Computed values

crystal; functional; work of separation W_sep [J m⁻²]; minimum interfacial distance [Å]; work function of TmIn3 minus that of YZn [eV]
AuCu3-type TmIn3(100)/cubic YZn(100) junction; r²SCAN+rVV10; 2.41; 3.06; 1.12